Computed values

compound  symmetry  theory  result
tetragonal NiCoFe₂N  P4/mmm, tetragonal  r2SCAN with spin–orbit coupling  local orbital moment on Co for spin quantisation along the c axis 0.092 μ_B; local orbital moment on N for spin quantisation along the c axis 0.003 μ_B; orbital moment of Co for a-axis magnetisation 0.084 μ_B
monoclinic Pd₆Ni₂Mn  C2/m, monoclinic  r2SCAN with spin–orbit coupling  Ni orbital moment for magnetization along the b axis 0.073 μ_B
orthorhombic VRhCuS₄  Imma, orthorhombic  r2SCAN with spin–orbit coupling  local orbital moment on Cu for spin quantisation along the c axis 0.010 μ_B; local orbital moment on Rh for spin quantisation along the c axis 0.007 μ_B; local orbital moment on V for spin quantisation along the c axis -0.026 μ_B; orbital moment of Cu for a-axis magnetisation 0.008 μ_B; orbital moment of Rh for a-axis magnetisation 0.004 μ_B; orbital moment of V for a-axis magnetisation -0.027 μ_B
tetragonal NiFe₂Cr  I-4m2, tetragonal  r2SCAN with spin–orbit coupling  local orbital moment on Ni for spin quantisation along the c axis 0.032 μ_B; orbital moment of Ni for a-axis magnetisation 0.028 μ_B
Li2Cu2TeO6  C2/m  r2SCAN with spin–orbit coupling  orbital magnetic moment of copper with spins along [−0.14 1 −0.13] 0.025 μ_B; orbital magnetic moment of copper with spins along [1 0.06 0.91] 0.025 μ_B
monoclinic chromium trifluoride  C2/m, monoclinic  r2SCAN with spin–orbit coupling  orbital moment of Cr for a-axis magnetisation -0.025 μ_B
hexagonal MnYC₂  P6₃/mmc, hexagonal  r2SCAN with spin–orbit coupling  local orbital moment on Y for spin quantisation along the c axis 0.000 μ_B; orbital moment of Y for a-axis magnetisation -0.002 μ_B
CoRh4Ge2  R-3m  r2SCAN with spin–orbit coupling  local orbital moment on Co for spin quantisation along the c axis 0.099 μ_B; orbital moment of Co for a-axis magnetisation 0.101 μ_B
HfNb2Fe9  R-3m  r2SCAN with spin–orbit coupling  local orbital moment on Nb for spin quantisation along the c axis -0.017 μ_B
CoNi2  Cmcm  r2SCAN with spin–orbit coupling  orbital moment of Co for a-axis magnetisation 0.078 μ_B; Co orbital moment for magnetization along the b axis 0.076 μ_B
orthorhombic Ga₃Rh₄Co  Pmmm, orthorhombic  r2SCAN with spin–orbit coupling  local orbital moment on Co for spin quantisation along the c axis 0.111 μ_B; orbital moment of Co for a-axis magnetisation 0.108 μ_B
tetragonal MnNaRb₂F₆  I4/mmm, tetragonal  r2SCAN with spin–orbit coupling  local orbital moment on Mn for spin quantisation along the c axis -0.027 μ_B
tetragonal FeNi₄S₄  I-42m, tetragonal  r2SCAN with spin–orbit coupling  local orbital moment on S for spin quantisation along the c axis -0.003 μ_B; orbital moment of S for a-axis magnetisation -0.003 μ_B
tetragonal PdVTi₂  P4/mmm, tetragonal  r2SCAN with spin–orbit coupling  orbital moment μL of V with magnetisation parallel to [1 −1 0] -0.013 μ_B; local orbital moment on V for spin quantisation along the c axis -0.014 μ_B
orthorhombic Pt₃Fe₂Ti  Pmmm, orthorhombic  r2SCAN with spin–orbit coupling  Ti orbital moment for magnetization along the b axis -0.002 μ_B
tetragonal Pd₆NiCo  P4/mmm, tetragonal  r2SCAN with spin–orbit coupling  local orbital moment on Ni for spin quantisation along the c axis 0.096 μ_B; orbital moment of Co for a-axis magnetisation 0.091 μ_B; orbital moment of Ni for a-axis magnetisation 0.098 μ_B